Simulation summary

With r2SCAN meta-GGA, we obtain for body-centered cubic zirconium a conventional cell volume (2 atoms) of 45.87 Å³ and a volume per atom of 22.93 Å³.

Calculations on Cs2RbAlF6 (Fm-3m) with r2SCAN meta-GGA yield a unit cell volume (40 atoms) of 737.2 Å³.

Calculations on TiCu3 (Fm-3m) with HSE06 hybrid DFT yield a unit cell volume (16 atoms) of 206.6 Å³ and a volume per atom of 12.91 Å³.

With r2SCAN meta-GGA, we obtain for ScZr2NbC2N2 (R-3m) a unit cell volume (hexagonal axes, 24 atoms) of 286.1 Å³.

Calculations on cubic germanium telluride (Fm-3m) with HSE06 hybrid DFT yield a volume of the conventional unit cell (8 atoms) of 211.1 Å³.

With r2SCAN meta-GGA, we obtain for HfTiC2 (R-3m) a unit cell volume (hexagonal axes, 12 atoms) of 136.0 Å³.

With r2SCAN meta-GGA, we obtain for VRh2 (Pnma) a unit cell volume (12 atoms) of 163.3 Å³.

Calculations on full-Heusler MnRh2Sn with PET-OMat-S (machine-learned potential) yield a conventional cell volume of 249.1 Å³ and a number of formula units Z of 4.

Calculations on Sr2YO3 (Immm) with r2SCAN meta-GGA yield a unit cell volume (Z = 2) of 189.0 Å³.

Calculations on Rb2MnCl4 (I4/mmm) with DFT-LDA yield a unit cell volume of 370.6 Å³ and a number of atoms in the cell of 14.

With r2SCAN meta-GGA, we obtain for Heusler Ir2MnAl (Fm-3m) a volume of the conventional unit cell (16 atoms) of 219.4 Å³.

With r2SCAN meta-GGA, we obtain for HfTi2MnCo8 (R3m) a volume of the unit cell (hexagonal axes) of 455.4 Å³, a number of atoms in the cell of 36 and a volume per atom of 12.65 Å³.

With r2SCAN meta-GGA, we obtain for V4P7 (P-42m) a volume of the conventional unit cell of 147.3 Å³, a number of atoms in the cell of 11 and a volume per atom of 13.39 Å³.

Calculations on Al2S2Te (C2/m) with HSE06+D3(BJ) yield a volume of the unit cell (Z = 4) of 437.2 Å³ and a volume per atom of 21.86 Å³.

With DFT (PBEsol), we obtain for Be2Si2As3P (C2) a cell volume V of 292.4 Å³, a number of atoms in the cell of 16 and a volume per atom of 18.27 Å³.

Calculations on PtAu2 (P-3m1) with EAM (force field) yield a conventional cell volume of 52.90 Å³ and a number of formula units Z of 1.

With DFT (PBE), we obtain for Ti3Co3B (Fd-3m) a unit cell volume (112 atoms) of 1422 Å³.

Calculations on SnZn2Te3 (I4/mmm) with DFT (PBE) yield a cell volume V of 321.3 Å³ and a number of atoms in the cell of 12.

Calculations on IrRu (Pmmn) with r2SCAN+rVV10 yield a cell volume V of 54.97 Å³, a number of atoms in the cell of 4 and a volume per atom of 13.74 Å³.

Calculations on ScGaN2 (R-3m) with DFT (PBE) yield a cell volume (hexagonal axes) of 256.0 Å³, a number of formula units Z of 6 and a volume per atom of 10.67 Å³.

With r2SCAN+rVV10, we obtain for Hg3Cd5As4Br4 (Pmm2) a unit cell volume of 481.8 Å³ and a number of atoms in the cell of 16.

Calculations on Ag2BaSiTe4 (I-42m) with HSE06 hybrid DFT yield a conventional cell volume of 519.0 Å³, a number of atoms in the cell of 16 and a volume per atom of 32.44 Å³.

Calculations on Ga7As4Sb3 (R3m) with HSE06 hybrid DFT yield a volume of the conventional unit cell (hexagonal axes, 42 atoms) of 1070 Å³.

Calculations on CuAu-ordered Ga2AsP with r2SCAN meta-GGA yield a volume of the unit cell (4 atoms) of 85.80 Å³.